DFT results

rhombohedral Mg$_3$Y$_4$Bi (space group R$\bar{3}$m) / r2SCAN / unit cell volume (hexagonal axes, 24 atoms): 661.0 Å³ / volume per atom: 27.54 Å³
Mn2CuAl3 (space group Cmmm) / r2SCAN / unit cell volume (Z = 2): 162.0 Å³ / volume per atom: 13.50 Å³
monoclinic Ir$_7$NiSn$_4$ (space group C2/m) / r2SCAN / volume of the conventional unit cell: 379.4 Å³ / number of formula units Z: 2
rock-salt hafnium(III) nitride / revTPSS / unit cell volume: 91.80 Å³ / number of formula units Z: 4
orthorhombic SrMgGe (space group Pnma) / r2SCAN / volume of the unit cell (12 atoms): 308.4 Å³ / volume per atom: 25.70 Å³
Mn6SiB (space group Pmc21) / r2SCAN / unit-cell volume (16 atoms): 197.9 Å³
Cu2ZrO5 (space group Fdd2) / r2SCAN / volume of the conventional unit cell (Z = 16): 1430 Å³ / volume per atom: 11.17 Å³
cubic Laves phase TiCo$_2$ / EAM (force field) / volume of the conventional unit cell: 314.6 Å³ / number of formula units Z: 8
FeGa (space group Pmna) / r2SCAN / conventional cell volume (8 atoms): 103.8 Å³
Cs2CaMgBi2 (space group P-4m2) / HSE06 / cell volume V (6 atoms): 253.0 Å³
monoclinic HfZrSe$_4$ (space group P2$_1$/c) / PBE / cell volume V: 308.2 Å³ / number of formula units Z: 2
hexagonal Zr$_5$AlSb$_3$ (space group P6$_3$/mcm) / r2SCAN / conventional cell volume (Z = 2): 382.1 Å³
orthorhombic CdBe$_3$SeTe$_3$ (space group Amm2) / r2SCAN+SOC / conventional cell volume: 386.4 Å³ / number of atoms in the cell: 16
trigonal Zn$_4$S$_3$Se (space group P3m1) / Stillinger-Weber (force field) / unit cell volume: 164.8 Å³ / number of formula units Z: 1 / volume per atom: 20.60 Å³
AcAs5 (space group P21/m) / r2SCAN / volume of the unit cell (Z = 2): 308.9 Å³
Cr2TaNb2N5 (space group P1) / PBEsol / unit cell volume (20 atoms): 194.9 Å³